{"formula": "monoclinic La2ONCl", "sg": "C2/m", "xc": "DFT (r2SCAN)", "electron effective mass at 3° from the c axis [m₀]": 0.89, "electron effective mass along [010] [m₀]": 1.8, "electron eff. mass (3° off the (100) normal) [m₀]": 5.1}
{"formula": "ErYMgS4", "sg": "Imma", "xc": "DFT (r2SCAN)", "electron effective mass me* along the a direction [m₀]": 0.47, "conduction-band effective mass along c [m₀]": 0.48, "electron effective mass along [010] [m₀]": 0.48}
{"formula": "triclinic TiTlK2Cl6", "sg": "P-1", "xc": "r2SCAN+U+rVV10", "electron mass 13° off the [11−1] direction [m₀]": 3.0, "electron mass 21° off the [1−10] direction [m₀]": 8.0, "electron effective mass at 20° from the c axis [m₀]": 8.9}
{"formula": "Sr2SnF8", "sg": "Cm", "xc": "DFT (r2SCAN)", "electron effective mass at 4° from the c axis [m₀]": 0.65, "electron eff. mass (4° off the (100) normal) [m₀]": 0.85, "electron effective mass along [010] [m₀]": 1.2}